Calculated properties

Calculations on SrPdPtIn5 in Imm2 with r2SCAN (remark: metallic, and in good metals electrons carry most of the heat) yield a bulk modulus divided by modulus of rigidity of 2.23, a longitudinal elastic wave velocity (vl) of 3.61 km s⁻¹, a shear wave velocity of 1.91 km s⁻¹, an average sound velocity of 2.14 km s⁻¹, a TD of 222 K and a minimum lattice thermal conductivity of 0.50 W m⁻¹ K⁻¹. With PET-OMAD-S (machine-learned potential), we obtain for CuAg2SbTe4 in I-42m (+2% uniaxial strain along [100], other dimensions held) (remark: without LO-TO splitting) a maximum zone-center phonon frequency (no LO-TO splitting) of 168 1/cm. With r²SCAN+rVV10, we obtain for Ag2NaTeCl8 in P2/m a DOS at EF with SOC of 0.22 per eV per atom. Calculations on LaScSi in I4/mmm with Meep, on r²SCAN yield a wire-grid polarisation extinction ratio for 365 nm light of 24.0 dB and a TM transmittance of the wire-grid polarizer at 365 nm of 65 %. With r2SCAN, we obtain for NaLi3GeO4 in I41/a a magnitude of CQ(Ge) of 12.8 MHz and a highest Ge NQR frequency of 2.10 MHz. Calculations on TaMoNi14 in P4/mmm with r²SCAN + spin-orbit coupling yield an orbital magnetic moment of tantalum with spins along c of -0.004 μB. Calculations on aluminum monoselenide in C2/m (at 300 K) with r²SCAN+rVV10 yield a frequency ω at which the normalized cumulative κL reaches 50% of 55 1/cm and a frequency ω at which the normalized cumulative κL reaches 90% of 112 1/cm. With PBEsol, we obtain for CuRhIn4 in I422 a mean atomic volume of 19.1 Å³ per atom. With r2SCAN, we obtain for Nb3MnS6 in P6322 a ρ of 4.73 g cm⁻³, an energy relative to competing phases of -16 meV/atom, a crystal binding energy relative to isolated atoms of 5.35 eV per atom and a N(EF) of 0.33 per eV per atom. When it is measured, the density is 4.78 g/cm³ (X-ray). Calculations on Rh2Ga9 in Pc with r2SCAN yield a formation energy per atom of -0.34 eV per atom. Calculations on ULaCs2Se4 in P2/m with HSE06 yield a theoretical minimum direct band gap of 0.94 eV. Calculations on CoPt3O6 in Cmmm (at 2 GPa) with SevenNet-0 (machine-learned potential) (remark: not the ground state) yield a lowest optical-branch frequency at the BZ center (negative for an imaginary mode) of 73.56 1/cm.